{"compound": "orthorhombic Sr4Cu3Ag", "space_group": "Pmm2", "method": "r²SCAN", "ε′(633 nm)": -9.3, "imaginary permittivity ε″ at 633 nm": 11}
{"compound": "orthorhombic Sc3Au9Zn2", "space_group": "Immm", "method": "r²SCAN", "ε′(633 nm)": -8.3, "imaginary permittivity ε″ at 633 nm": 13}
{"compound": "Mg3CuAg2", "space_group": "P4/mmm", "method": "r²SCAN", "ε′(633 nm)": -14, "imaginary permittivity ε″ at 633 nm": 23}
{"compound": "MgPt7", "space_group": "Fm-3m", "method": "r²SCAN", "ε′(633 nm)": -21, "imaginary permittivity ε″ at 633 nm": 16}
{"compound": "orthorhombic Sc3RhC4", "space_group": "Immm", "method": "r²SCAN", "ε′(633 nm)": 9.7, "imaginary permittivity ε″ at 633 nm": 17}
{"compound": "LaScNi2As2", "space_group": "P-3m1", "method": "r²SCAN", "ε′(633 nm)": 9.0, "imaginary permittivity ε″ at 633 nm": 17}
{"compound": "orthorhombic PrNiO3", "method": "r2SCAN+U", "ε′(633 nm)": 0.95, "imaginary permittivity ε″ at 633 nm": 3.6}
{"compound": "orthorhombic Sr3Au3Zn2", "space_group": "Cmcm", "method": "r²SCAN", "ε′(633 nm)": -7.8, "imaginary permittivity ε″ at 633 nm": 14}
{"compound": "tetragonal Ti3PdAl4", "space_group": "P4/mmm", "method": "r²SCAN", "ε′(633 nm)": -1.6, "imaginary permittivity ε″ at 633 nm": 18}
{"compound": "Pt5Ge", "space_group": "P-1", "method": "r²SCAN", "ε′(633 nm)": -9.7, "imaginary permittivity ε″ at 633 nm": 24}
{"compound": "cubic Lu3TlN", "space_group": "Pm-3m", "method": "r²SCAN", "ε′(633 nm)": 7.5, "imaginary permittivity ε″ at 633 nm": 28}
{"compound": "orthorhombic HfTiB3", "space_group": "Cmcm", "method": "r²SCAN", "ε′(633 nm)": 4.5, "imaginary permittivity ε″ at 633 nm": 22}
{"compound": "Sc2NiPtC", "space_group": "P4/mmm", "method": "r²SCAN", "ε′(633 nm)": 0.88, "imaginary permittivity ε″ at 633 nm": 15}
{"compound": "Mg2GaAl9", "space_group": "P4/mmm", "method": "r²SCAN", "ε′(633 nm)": -54, "imaginary permittivity ε″ at 633 nm": 37}
{"compound": "ScMoSi", "space_group": "Pnma", "method": "r²SCAN", "ε′(633 nm)": 6.8, "imaginary permittivity ε″ at 633 nm": 25}
{"compound": "Sr2Pt3CuZn4", "space_group": "P-4m2", "method": "r²SCAN", "ε′(633 nm)": -10, "imaginary permittivity ε″ at 633 nm": 17}